First-principles data

Calculations on ZnCu<sub>4</sub>Ir (Cmmm) with r2SCAN yield a C<sub>11</sub> of 230 GPa, a C<sub>12</sub> of 163 GPa, a C<sub>13</sub> of 161 GPa, a C<sub>22</sub> of 213 GPa, a C<sub>23</sub> of 167 GPa and a C<sub>33</sub> of 226 GPa.
Calculations on WKCsO<sub>2</sub>F<sub>4</sub> (Cm) ((001) plane strained biaxially by +1.5%) with r2SCAN yield a longest center-to-vertex distance in the O coordination polyhedron of 1.802 Å and a strain perpendicular to the (001) plane of -0.609 %.
Calculations on a (110)-oriented BeCo<sub>2</sub>Ti surface (P4/mmm) with r2SCAN yield a surface formation energy of 2.43 J m⁻².
Calculations on IrRuSrO<sub>6</sub> (P312) (600 K) with r2SCAN yield a Λ<sub>median</sub> of heat-carrying phonons of 11 nm, a median velocity of the phonons responsible for heat conduction of 2.3 km s⁻¹ and a median τ of heat-carrying phonons of 4.6 ps.
Calculations on Tl<sub>2</sub>NaKI<sub>4</sub> (P2/m) with r²SCAN shifted to the HSE06 gap+SOC yield a direct-transition absorption onset at α = 1 × 10⁴ cm⁻¹ of 3.25 eV, a calculated absorption onset relative to the band gap of 0.12 eV, a direct-transition absorption onset at α = 10 × 10⁴ cm⁻¹ of 3.79 eV, an α<sub>direct</sub> at λ = 589 nm of 0.00 per μm and an ideal PCE at 0.5 μm absorber thickness (direct transitions only) of 2.4 %.
With r2SCAN, we obtain for IrPd3B2 (Pm) a bare conduction-electron plasma energy E<sub>p</sub> of 4.83 eV, a smallest principal Drude plasma energy ħω_p of 3.59 eV, a lowest bulk plasmon energy of 16.69 eV, a solar absorptance of an opaque sample of 45 %, a visible light transmittance of a 10 nm film of 28 % and a spectral extent of optical hyperbolicity of 0.00 eV.
With r2SCAN, we obtain for Zn<sub>2</sub>Fe<sub>6</sub>C (P4/mmm) an ε′(633 nm) of -6.5 and an imaginary part of the dielectric constant at a wavelength of 633 nm of 20.
Calculations on Mg<sub>Al</sub> in orthorhombic AlAgO<sub>2</sub> with HSE06 (remark: further charges may be stable) yield a (0/1-) thermodynamic transition level above the valence band edge of 0.67 eV and a (0/1-) thermodynamic transition level below the conduction band edge of 1.72 eV.